{"compound": "L10 ZnPd", "space_group": "P4/mmm, tetragonal", "method": "r²SCAN+rVV10", "density [g cm⁻³]": 10.35, "energy relative to the most stable decomposition products [meV atom⁻¹]": -70, "atomization energy per atom [eV per atom]": 3.65, "D(E_F) [per eV per atom]": 0.20}
{"compound": "CaIrO3", "space_group": "Cmcm", "method": "r2SCAN meta-GGA", "ε_2^inter(3 eV)": 3.5, "ε_2^inter(5 eV)": 2.1}
{"compound": "zinc-blende beryllium selenide", "system": "+1% biaxial strain in the (001) plane, other dimensions held", "method": "r2SCAN meta-GGA", "average nearest-neighbor distance [Å]": 2.250, "minimum first-shell coordination distance d_min of Be [Å]": 2.250, "maximum distance from Be to its first-shell neighbors [Å]": 2.250}
{"compound": "a-Te-Si (16 at.% Si, balance Te)", "method": "a learned potential", "density [g cm⁻³]": 5.079, "atom density [atoms/nm³]": 27.386, "average CN": 2.508}
{"compound": "tetragonal In4Mn3PdY2", "space_group": "P-4m2, tetragonal", "method": "PBEsol+DMFT", "theoretical band-gap energy [eV]": 0.00}
{"compound": "MgCdGe2As4", "space_group": "I-4", "method": "HSE06+SOC", "Seebeck coefficient S of the undoped material at 600 K [μV K⁻¹]": -620, "Seebeck coefficient S of the undoped material at 900 K [μV K⁻¹]": -410}
{"compound": "tetragonal GaMnGe", "space_group": "P4/nmm, tetragonal", "system": "-3.6% biaxial strain in the (100) plane", "method": "HSE06 hybrid DFT", "remark": "doubtful", "lowest optical-branch frequency at the BZ center (negative for an imaginary mode) [cm⁻¹]": 75.57}
{"compound": "AlTe", "space_group": "P63/mmc", "method": "DFT (PBEsol)", "ΔE_f [eV per atom]": -0.22}
{"compound": "rhombohedral TiCr3Na3S8", "space_group": "R-3m, rhombohedral", "method": "HSE06 hybrid DFT", "theoretical direct gap E_g^dir [eV]": 1.78}
{"compound": "tetragonal Au6Pd", "space_group": "P4/mmm, tetragonal", "method": "r2SCAN meta-GGA", "Pd 4d partial density of states at the Fermi level per eV per Pd atom": 0.29, "Au 5d partial density of states at the Fermi level per eV per Au atom": 0.081}
{"compound": "amorphous Al41Hf34Si25 oxide", "method": "r²SCAN+rVV10", "remark": "a learned potential made the glass", "mean Born charge of Al [e]": 2.88, "mean Born charge of Hf [e]": 4.59, "mean Born charge of O [e]": -2.00, "mean Born charge of Si [e]": 3.39}
{"compound": "AgCdGaTe3", "space_group": "C2221", "method": "r2SCAN meta-GGA", "rigidity modulus [GPa]": 16, "modulus of elasticity [GPa]": 43}
{"compound": "rhombohedral Sn3EuI8", "space_group": "R-3m, rhombohedral", "method": "r²SCAN+rVV10 shifted to the HSE06 gap", "theoretical onset energy in excess of the band gap E_g [eV]": 0.47, "direct absorption onset at α = 10 μm⁻¹ [eV]": 4.45, "direct contribution to the absorption coefficient at 589 nm [per μm]": 0.00, "limiting efficiency of a 0.5-micrometre-thick solar cell based on the direct absorption spectrum [%]": 8.2}
{"compound": "cubic Ga6Ir7Hf4", "space_group": "Im-3m, cubic", "method": "r2SCAN meta-GGA", "Hf 5d partial density of states at the Fermi level per eV per Hf atom": 0.60, "Ir 5d partial density of states at the Fermi level per eV per Ir atom": 1.01, "Ga 4s partial density of states at the Fermi level per eV per Ga atom": 0.010, "Ga 4p partial density of states at the Fermi level per eV per Ga atom": 0.31}
{"compound": "trigonal Ag2SrBaAs2", "space_group": "P-3m1, trigonal", "system": "at 300 K", "method": "r²SCAN+rVV10", "lattice thermal conductivity κ_L [W m⁻¹ K⁻¹]": 2.8, "isotopically pure lattice thermal conductivity [W m⁻¹ K⁻¹]": 2.8, "κ_L at 100 nm grain size [W m⁻¹ K⁻¹]": 2.1, "phonon thermal diffusivity D_ph [mm²/s]": 1.8, "isochoric heat capacity Cv [MJ/(m³ K)]": 1.56, "heat-capacity-weighted anharmonic phonon linewidth as a percentage of frequency": 1.9}
{"compound": "rhombohedral ordered Mg0.5Zn0.5S", "space_group": "R3m, rhombohedral", "method": "HSE06 hybrid DFT", "theoretical direct gap E_g^dir [eV]": 3.64, "theoretical fundamental gap including spin–orbit effects [eV]": 3.62}
{"compound": "rhombohedral ordered Hf0.25Zr0.75Ru", "space_group": "R-3m, rhombohedral", "method": "r2SCAN meta-GGA", "Zr–Ru nearest-neighbor distance [Å]": 2.80, "Hf–Ru nearest-neighbor distance [Å]": 2.81}
{"compound": "orthorhombic ScTeO3F", "space_group": "Pnna, orthorhombic", "system": "vacant F site, in the growth that favours it most", "method": "r²SCAN with HSE06 band edges", "remark": "further charges may be stable", "defect formation energy at the valence band maximum (q = +1) [eV]": -0.26, "defect formation energy at the valence band maximum (q = 0) [eV]": 3.27, "defect formation energy at the valence band maximum (q = -1) [eV]": 6.23}
{"compound": "orthorhombic ScAgBaTe3", "space_group": "Pnma, orthorhombic", "system": "temperature: 300", "method": "r2SCAN meta-GGA", "highest principal lattice thermal conductivity (LTC) at 300 K from an r2SCAN phonon BTE calculation [W m⁻¹ K⁻¹]": 1.60, "direction-averaged phonon thermal conductivity of the isotopically pure crystal at 300 K from the Boltzmann transport equation with r2SCAN [W m⁻¹ K⁻¹]": 1.03, "relative weight of four-phonon processes in the scattering of heat-conducting phonons at 300 K (r2SCAN Boltzmann transport) [%]": 8.8, "κ-weighted median phonon MFP (r2SCAN, BTE, 300 K) [nm]": 21.7, "κ_ph,a (300 K, r2SCAN BTE) [W m⁻¹ K⁻¹]": 0.67, "lattice thermal cond. κ_latt ∥ b (T = 300 K, r2SCAN, Boltzmann eq.) [W m⁻¹ K⁻¹]": 1.60}
{"compound": "tetragonal HgNaFrS2", "space_group": "I-4m2, tetragonal", "method": "HSE06 hybrid DFT", "theoretical band-gap energy [eV]": 1.67}
{"compound": "monoclinic V2PdO6", "space_group": "C2/c, monoclinic", "method": "r2SCAN meta-GGA", "conduction-band effective mass at 14° from the c axis [mₑ]": 2.1, "effective electron mass at 14° to the a* axis [mₑ]": 3.0, "conduction-band effective mass along b [mₑ]": 3.1}
{"compound": "trigonal Co6RhAg3", "space_group": "P3m1, trigonal", "method": "MACE-MPA-0 (machine-learned potential)", "cell volume per atom [A^3/atom]": 13.6}
{"compound": "orthorhombic NiNa3H5", "space_group": "Cmcm, orthorhombic", "method": "r2SCAN meta-GGA", "frequency of the strongest IR mode [cm⁻¹]": 1674, "intensity of the strongest infrared line [km/mol]": 2255, "combined IR intensity of all vibrational modes [km/mol]": 7369, "wavenumber of the highest-lying longitudinal polar phonon [cm⁻¹]": 1901}
{"compound": "NiAs-type iron mononitride", "space_group": "P63/mmc, hexagonal", "method": "r2SCAN meta-GGA", "avg. Bader charge (Fe) [e]": 1.38, "avg. Bader charge (N) [e]": -1.38}